Calculated properties

InGa3Se4I4 [P1] / r2SCAN+D3(BJ) / cell volume V: 394.7 Å³ / number of atoms in the cell: 12
K$_2$AgBi [Cmcm, no. 63] / r2SCAN+rVV10 / volume of the unit cell: 555.8 Å³ / number of formula units Z: 4 / volume per atom: 34.74 Å³
CuIn$_5$S$_8$ [F-43m, no. 216] / HSEsol / unit cell volume: 1200 Å³ / number of formula units Z: 4 / volume per atom: 21.42 Å³
Zr$_3$Ta$_3$Si$_2$B$_2$ [Pm, no. 6] / DFT (PBE) / conventional cell volume (10 atoms): 155.2 Å³
Y$_2$AlSi$_2$ [Immm, no. 71] / PET-OMAD-S (machine-learned potential) / unit-cell volume: 198.3 Å³ / number of formula units Z: 2
hafnium(IV) oxide [Pa-3, no. 205] / OFR2 / cell volume V (12 atoms): 134.7 Å³
Ba$_4$PbO$_5$ [I4, no. 79] / hybrid DFT (HSE06) / unit cell volume: 411.1 Å³ / number of atoms in the cell: 20 / volume per atom: 20.56 Å³
PtCo$_3$Ge$_2$Si$_2$ [Pm, no. 6] / DFT (r2SCAN) / conventional cell volume: 104.3 Å³ / number of formula units Z: 1 / volume per atom: 13.04 Å³
Li$_2$PdGa [F-43m, no. 216] / PET-OMAD-S (machine-learned potential) / cell volume: 217.3 Å³ / number of formula units Z: 4
Mg$_{16}$NiTi$_{15}$O$_{48}$ [R3, no. 146] / DFT (r2SCAN) / cell volume V (hexagonal axes, 240 atoms): 2429 Å³
LaNi4C [P6/mmm] / DFT (PBE) / unit cell volume (12 atoms): 154.8 Å³
Hf$_2$Ir$_2$Co$_2$InSi [P-4m2, no. 115] / DFT (r2SCAN) / unit cell volume (8 atoms): 122.6 Å³
La$_2$AgPb [Fm-3m, no. 225] / DFT (r2SCAN) / unit-cell volume: 483.3 Å³ / number of formula units Z: 4 / volume per atom: 30.21 Å³
ScCu$_2$InO$_4$ [P-3m1, no. 164] / r2SCAN+D3(BJ) / conventional cell volume: 104.4 Å³ / number of atoms in the cell: 8
Bf-titanium monoboride / DFT (r2SCAN) / unit cell volume (Z = 4): 84.91 Å³
6H-CaAlSi / DFT (r2SCAN) / unit cell volume: 400.9 Å³ / number of atoms in the cell: 18
CoNi$_3$GeSi$_3$ [Pm, no. 6] / MACE-MPA-0 (machine-learned potential) / volume of the unit cell: 98.67 Å³ / number of formula units Z: 1 / volume per atom: 12.33 Å³
BiHg$_2$BeF$_7$ [P1, no. 1] / DFT (r2SCAN) / unit cell volume (11 atoms): 168.8 Å³ / volume per atom: 15.35 Å³
Ga$_6$P$_3$As$_2$Sb [P3m1, no. 156] / DFT-LDA / unit cell volume: 263.9 Å³ / number of atoms in the cell: 12 / volume per atom: 21.99 Å³
IrAl$_3$ [P6$_3$/mmc, no. 194] / DFT (r2SCAN) / cell volume: 122.3 Å³ / number of formula units Z: 2
ZnSnBi$_2$ [R3m, no. 160] / PET-MAD-S 1.6 (machine-learned potential) / cell volume (hexagonal axes, 12 atoms): 415.3 Å³
LiBaAgSiS$_4$ [I-4, no. 82] / DFT (r2SCAN) / cell volume: 359.4 Å³ / number of atoms in the cell: 16 / volume per atom: 22.46 Å³
cubic strontium nickelate / DFT (r2SCAN) / unit-cell volume: 54.75 Å³ / number of atoms in the cell: 5 / volume per atom: 10.95 Å³
pyromorphite (lead chloride phosphate) / r2SCAN+D3 / unit cell volume (Z = 2): 627.9 Å³ / volume per atom: 14.95 Å³
PaMg$_2$Rh$_3$ [Cmmm, no. 65] / DFT (r2SCAN) / conventional cell volume: 203.0 Å³ / number of formula units Z: 2
Rb6AsP [P-6m2] / r2SCAN+rVV10 / volume of the unit cell: 324.5 Å³ / number of formula units Z: 1 / volume per atom: 40.56 Å³
CsNa2RhCl6 [R-3, no. 148] / vdW-DF3-opt2 / unit cell volume (hexagonal axes): 899.9 Å³ / number of formula units Z: 3
CuHgInTe$_3$ [C222$_1$, no. 20] / DFT (r2SCAN) / conventional cell volume: 766.6 Å³ / number of atoms in the cell: 24
ordered WSe$_{1.5}$S$_{0.5}$ [Cm, no. 8] / PET-OMAD-S+D3(BJ) (machine-learned potential) / cell volume V (24 atoms): 438.7 Å³
In$_3$YSb$_2$Te$_6$ [Cm, no. 8] / DFT (PBEsol) / volume of the unit cell (24 atoms): 771.9 Å³
Rb$_2$NaInCl$_6$ [Fm-3m, no. 225] / revTPSS / unit cell volume: 1173 Å³ / number of formula units Z: 4
aluminum orthoarsenate [P-42$_1$m, no. 113] / DFT (PBEsol) / conventional cell volume: 110.1 Å³ / number of formula units Z: 2